First-principles data

- Sr₂IrNbO₆ (C2/m, no. 12): r2SCAN total magnetic moment 0.00 μB/formula unit
- YBS3 (R-3c): r2SCAN total magnetic moment 0.00 μB/formula unit
- B2 NdHg: r2SCAN+SOC (remark: doubtful: differences from other cells or methods may come from unequal k-meshes, smearings or other settings) total magnetic moment 3.71 μB/formula unit
- Ra2BaUO6 (P-1): r2SCAN total magnetic moment 0.00 μB/formula unit
- HfWTiO₆ (Imm2, no. 44): HSE06 (remark: another spin order may be lower) total magnetic moment 2.00 μB/formula unit
- Ba₃Si₆O₁₂N₂ (P3̄, no. 147): HSE06 total magnetic moment 0.00 μB/formula unit
- CoPSe (cobalt phosphoselenide) (Pbca, no. 61): r2SCAN total magnetic moment 0.00 μB/formula unit
- CoPd7 (Fm-3m): AM05 (remark: doubtful) total magnetic moment 0.00 μB/formula unit